Simulation summary

AlGaBP3 [No. 156]
functional: LAK
hole mass (harmonic mean over directions): 0.304 m_e

zinc-blende InP [F-43m], +1.5% biaxial strain in the (111) plane, other dimensions held
functional: GW (G0W0 from PBEsol)
calculated smallest direct gap: 0.906 eV
experiment: unstrained InP (cubic (-43m), F-43m): band gap = 1.35 eV

HfNbCSi [P4/mmm]
functional: DFT (r2SCAN)
formation energy: -0.17 eV/atom

Th2O2Te [No. 139]
functional: DFT (r2SCAN)
largest atomic moment: 0.03 μB
magnetisation: 0.04 T
size of the spin polarisation at Fermi level: 60 %